[r2SCAN+rVV10 shifted to the HSE06 gap] SrSnBr4 [C2/m]: refractive index at 589 nm (nearly perpendicular to the bc plane) = 2.06, refractive index at 589 nm (at 3° from c) = 2.15, refractive index at 589 nm (along b) = 2.15
[DFT (r2SCAN)] NiAgCu2 [P2/m], (100) biaxial strain, ε = +2%: volume = 13.0 Å³ per atom
[r2SCAN+rVV10] R-3m BaSiF6(11-20) on I4/mmm CaO2(001): work of separation = 0.53 J/m², shortest distance across = 2.41 Å, interface dipole = 0.18 eV
[HSE06 + SOC] Na3In(PO4)2 [C2/m], hole-type charge carriers: Seebeck coefficient at 300 K (doping 1e+18 per cm³) = 603 μV/K, Seebeck coefficient at 300 K (doping 1e+19 per cm³) = 406 μV/K, Seebeck coefficient at 300 K (doping 1e+20 per cm³) = 217 μV/K, Seebeck coefficient at 300 K (doping 1e+21 per cm³) = 84 μV/K
[DFT (r2SCAN)] CaLa2Ni2Pt7 [R-3m]: calculated band gap with spin-orbit coupling = 0.00 eV
[r2SCAN+rVV10] β-W (100) grown on triclinic HfZrO4 (001) [baddeleyite (001)] (remark: this method failed a lab check: work of separation): work of separation = 2.97 J/m²
[DFT (r2SCAN)] KHSi2O5 [Pnma]: elastic constant (C11) = 79.8 GPa, elastic constant (C12) = 36.0 GPa, elastic constant (C13) = 24.1 GPa, elastic constant (C22) = 68.3 GPa, elastic constant (C23) = 11.3 GPa, elastic constant (C33) = 63.7 GPa
[DFT (r2SCAN)] Ta2O5 [Cm] (remark: signs depend on the cell's orientation): piezoelectric stress coefficient (e31) = -0.42 C/m², piezoelectric stress coefficient (e32) = 1.01 C/m², piezoelectric stress coefficient (e33) = -1.30 C/m², piezoelectric stress coefficient (e35) = 0.33 C/m²